[DFT (r2SCAN)] Na3MgIr2O6 (space group C2/m, monoclinic): net magnetic moment μ = 0.00 μB per atom
[r2SCAN+rVV10] RbBeP (space group P4/nmm, tetragonal): net magnetic moment μ = 0.00 μB per atom
[DFT (r2SCAN)] β-Ca3Al2N4: net magnetic moment μ = 0.00 μB per atom
[DFT (r2SCAN)] Ba3Rh4Sn4 (space group I-43m): net magnetic moment μ = 0.00 μB per atom
[DFT (r2SCAN)] CuGe2O5 (space group P-1, triclinic): net magnetic moment μ = 0.12 μB per atom
[BLYP] spinel CdFe2O4 (remark: in its own antiferromagnetic order): net magnetic moment μ = 0.00 μB per atom
[r2SCAN+rVV10] HgTe6 (space group C2, monoclinic): net magnetic moment μ = 0.00 μB per atom
[DFT (r2SCAN)] Y5Sc2 (space group C2/c, monoclinic): net magnetic moment μ = 0.67 μB per atom
[HISS] Y6Co4NiPd (space group I4/mmm), +2.4% uniaxial strain along [100], other dimensions held: net magnetic moment μ = 0.22 μB per atom
[DFT (r2SCAN)] Ca2BiIrO6 (space group R-3, rhombohedral): net magnetic moment μ = 0.00 μB per atom
[r2SCAN+U+rVV10] KTlFeBr5 (space group C2/c, monoclinic): net magnetic moment μ = 0.00 μB per atom
[DFT (PBEsol)] MgV2S4 (space group Fd-3m, cubic), up-up-down-down antiferromagnetic order: net magnetic moment μ = 0.00 μB per atom